Calculated properties

KAgO in I4/mmm by PBEsol → conventional cell volume (24 atoms) 517.2 Å³, volume per atom 21.55 Å³
Li2CuSb in F-43m, no. 216 by r²SCAN+rVV10 → conventional cell volume (Z = 4) 246.7 Å³
GaAl in Cmmm by PBEsol → unit cell volume 68.57 Å³, number of atoms in the cell 4, volume per atom 17.14 Å³
KBrF6 in R-3m, no. 166 by PBE0 → conventional cell volume (hexagonal axes, Z = 3) 389.8 Å³, volume per atom 16.24 Å³
Sr2In in I4/mmm by r²SCAN → volume of the conventional unit cell (Z = 2) 246.1 Å³
In2GaAlAs4 in Pmm2 by LDA → unit cell volume 198.7 Å³, number of formula units Z 1
2H-VTe2 by LDA (remark: doubtful) → volume of the conventional unit cell 140.1 Å³, number of formula units Z 2
Er9Fe10Ge10 in Immm by r²SCAN → unit-cell volume 1019 Å³, number of atoms in the cell 58, volume per atom 17.57 Å³
GaAl2NAs2 in Cm, no. 8 by PBEsol → unit cell volume (Z = 2) 224.3 Å³
TaBSe in R-3m, no. 166 by r²SCAN → unit cell volume (hexagonal axes) 280.4 Å³, number of formula units Z 6
AuBiS2 in P3m1, no. 156 by PBE → volume of the unit cell 113.8 Å³, number of formula units Z 1
InGa3Sb3As in Cm by LDA → cell volume 450.0 Å³, number of atoms in the cell 16, volume per atom 28.12 Å³
Ir5Rh4 in Immm, no. 71 by MACE-MPA-0 (machine-learned potential) → unit cell volume 256.5 Å³, number of formula units Z 2
rock-salt GeSe by LDA → conventional cell volume (Z = 4) 169.1 Å³
Fe3Ru4Si in I4/mmm, no. 139 by PET-OMat-S (machine-learned potential) → unit cell volume (Z = 2) 207.0 Å³
IrSb3 in Im-3, no. 204 by r²SCAN → unit cell volume (32 atoms) 811.2 Å³
Cs4Li4SeS3 in Cm, no. 8 by PET-MAD-S 1.6 (machine-learned potential) → unit cell volume 867.1 Å³, number of formula units Z 2
L12 TiRh3 by r²SCAN → unit-cell volume 55.97 Å³, number of atoms in the cell 4
InAl2AsSb2 in Cm, no. 8 by PET-OMAD-S (machine-learned potential) → cell volume 341.9 Å³, number of formula units Z 2, volume per atom 28.49 Å³
MgNi2 in Fd-3m, no. 227 by PBEsol → unit cell volume (24 atoms) 304.3 Å³
Ta2NbBr6Cl in I4/mmm, no. 139 by r²SCAN+rVV10 → conventional cell volume 1108 Å³, number of atoms in the cell 40
HgGeSe in P21/m, no. 11 by r²SCAN (remark: doubtful: it relaxed to a cell whose proportions differ from the given one's by over 8%) → volume of the unit cell 158.0 Å³, number of formula units Z 2
W2MoSi6 in Fmmm, no. 69 by r²SCAN → unit cell volume 482.4 Å³, number of atoms in the cell 36
η-AuSn4 in Ccce, no. 68 by PBEsol → volume of the conventional unit cell (20 atoms) 498.1 Å³, volume per atom 24.90 Å³
KAuS2 in P4/mbm by r²SCAN+rVV10 → unit cell volume (Z = 2) 191.9 Å³
ScCuPb in P-62m, no. 189 by PET-MAD-S 1.6 (machine-learned potential) → unit cell volume 179.1 Å³, number of atoms in the cell 9
AgBSSe in I212121 by PBEsol → unit cell volume 272.3 Å³, number of formula units Z 4
In2Ga2TeSe2S in Cm, no. 8 by r²SCAN+rVV10 → cell volume V (16 atoms) 444.5 Å³
chalcopyrite ZnSnP2 in I-42d by PET-OMAD-S (machine-learned potential) → cell volume 356.5 Å³, number of atoms in the cell 16
TaNb3CN3 in P4mm by LDA → unit cell volume 83.87 Å³, number of atoms in the cell 8, volume per atom 10.48 Å³
Pt5SiAs in P4/mmm by PBEsol → volume of the unit cell (Z = 1) 108.0 Å³
Ag4SiGeSeS5 in Cm, no. 8 by r²SCAN → unit cell volume (24 atoms) 536.2 Å³